First-principles data

BiGa2Se4 [P4/nnc, #126] | r2SCAN+rVV10 | formation enthalpy -0.6 eV/atom
fcc Pt(110) on cubic LaAlO3(110) | r2SCAN+rVV10 (remark: this method failed a lab check: work of separation) | ideal work of separation 1.85 J/m2